Q: What does r2SCAN+rVV10 give for MgGeTe2 (space group R-3m)?
A: The calculated minimum vertical gap between the valence and conduction bands is 1.52 eV and the calculated band gap with SOC is 0.36 eV.

Q: What does HSE06 give for C4H14F2N2O10P2U2 (space group P-1)?
A: The calculated bandgap energy is 4.5 eV.

Q: What does r2SCAN give for CaYRh2Ga (space group Imm2)?
A: The volume-specific absorption cross-section σ_abs/V of a small sphere in H₂O (400–700 nm) is 17 μm²/μm³ and the volume-specific absorption cross-section σ_abs/V of a small sphere in H₂O (700–1350 nm) is 6.4 μm²/μm³.

Q: What does r2SCAN+rVV10 give for Sc5BSe4 (space group I4/m)?
A: The total magnetic moment per atom is 0.0 Bohr magnetons per atom.